Computed values

| crystal | symmetry | case | method | remark | result |
|---|---|---|---|---|---|
| ScTa4Mn5 | P4/mmm | - | DFT (r2SCAN) | - | spontaneous magnetization 0.38 T; spin polarization at the Fermi level -29 % |
| Cs5NiO2(O2)2 | P-1, No. 2 | temperature: 300 | Boltzmann equation in r2SCAN+U | - | r2SCAN+U BTE mode-averaged phonon linewidth normalized by frequency at 300 K 8.15 % |
| RbPbI3 | Pnma | - | r2SCAN+rVV10 | - | bulk modulus K 15 GPa |
| Ca2ZrSnO6 | R3 | - | DFT (r2SCAN) | - | Ps 40.0 μC cm⁻²; upper-bound estimate of the polarization reversal barrier Eb 10.0 meV per atom; upper bound on the polar well depth 10.0 meV per atom; upper limit of the intrinsic coercive field 7.2 MV/cm; energy difference ΔE (non-polar reference minus polar structure) 10.0 meV per atom |
| LaCu2ZnGa | I-4m2 | - | DFT (r2SCAN) | - | D(EF) 0.76 per eV per atom |
| ZrAgAuZn | F-43m, No. 216 | - | DFT (r2SCAN) | - | ε2 at 0.5 eV excluding the intraband (Drude) term 11; ε2 at 0.75 eV excluding the intraband (Drude) term 40; ε2 at 1 eV excluding the intraband (Drude) term 37; ε2 at 1.25 eV excluding the intraband (Drude) term 31; ε2 at 1.5 eV excluding the intraband (Drude) term 26; ε2 at 2 eV excluding the intraband (Drude) term 14 |
| gamma-GeSe | P63mc, No. 186 | - | r2SCAN with spin–orbit coupling | The undoped crystal's own electrons and holes change the coefficient by 10 μV/K or more up to 10¹⁹ per cm³ at 300 K, up to 10²⁰ at 600 K and up to 10²⁰ at 900 K, and the second set's often at heavier doping and lower temperature too. Those values, of which some even have their sign reversed, hang on the gap, and on giving electrons and holes the same relaxation time. r2SCAN usually makes a gap too narrow. HSE06 gives these bands a gap of 0.21 eV | σaa/τ at zero doping and T = 300 K 0.61 ×10¹⁸ per Ω m s; σaa/τ at zero doping and T = 600 K 3.7 ×10¹⁸ per Ω m s; σaa/τ at zero doping and T = 900 K 8.7 ×10¹⁸ per Ω m s; intrinsic electrical conductivity in the c direction divided by the relaxation time at 300 K 0.53 ×10¹⁸ per Ω m s; intrinsic electrical conductivity in the c direction divided by the relaxation time at 600 K 2.5 ×10¹⁸ per Ω m s; intrinsic electrical conductivity in the c direction divided by the relaxation time at 900 K 4.9 ×10¹⁸ per Ω m s |
| SrAu4Al8Si | P4mm, No. 99 | - | DFT (r2SCAN) | - | second-order elastic constant C11 171 GPa; second-order elastic constant C12 56.1 GPa; second-order elastic constant C13 79.0 GPa; second-order elastic constant C33 157 GPa; second-order elastic constant C44 57.9 GPa; second-order elastic constant C66 38.6 GPa |
| B2 PdIn | - | +3.6% equibiaxial strain in (110) | DFT (LDA) | - | 589 nm reflectivity 53.60 %; refractive index at a wavelength of 589 nm 1.937; optical extinction coefficient at a wavelength of 589 nm 2.842; refractive index at a wavelength of 193 nm 1.275; optical extinction coefficient at a wavelength of 193 nm 2.141 |
| Fe2Sb2O(CO2)2F14 | P1 | - | r2SCAN+U+rVV10 | - | largest site-resolved magnetic moment 3.76 μ_B; spontaneous magnetization 0.00 T; energy advantage of parallel spin alignment over the best alternative arrangement -218 meV per magnetic atom |
| CsTlCoCl6 | C2 | - | r2SCAN+U+rVV10 | - | energy above the ground-state hull 40 meV per atom; D_calc 3.53 g/cm³; spin-orbit-corrected formation energy per atom -1.246 eV/atom |
| Na6IrO6 | R-3, No. 148 | - | r2SCAN shifted to the HSE06 gap | - | n∞ 2.06; high-frequency dielectric constant 4.24; refractive index at a wavelength of 589 nm 2.35; double refraction at long wavelengths 0.024; Δn(589 nm) 0.029; threshold energy for direct absorption of 1 per micrometer 2.41 eV |
| C18H18N2O | P-1 | - | r2SCAN+rVV10 | - | Vzz at the O nucleus 17.4 ×10²¹ V/m²; η of the EFG at O 0.69; O quadrupolar coupling magnitude 10.8 MHz; O NQR frequency ν_NQR (highest line) 3.01 MHz |
| IrTe2Br | R3m, No. 160 | - | r2SCAN+rVV10 | - | Vzz at the Br nucleus 64.5 ×10²¹ V/m²; η of the EFG at Br 0.00; Br quadrupolar coupling magnitude 482 MHz; Br NQR frequency ν_NQR (highest line) 241 MHz |
| Ca6PtP2 | P-62m, No. 189 | - | r2SCAN+rVV10 | - | spontaneous magnetization 0.034 T; spin polarization at the Fermi level -58 % |
| HgZnS2 | I-42d, No. 122 | conduction-band electrons | r2SCAN with spin–orbit coupling | - | Seebeck coefficient α for a doping density of 1e+18/cm³ at 300 K -226 μV K⁻¹; Seebeck coefficient α for a doping density of 1e+19/cm³ at 300 K -79 μV K⁻¹; Seebeck coefficient α for a doping density of 1e+20/cm³ at 300 K -24 μV K⁻¹ |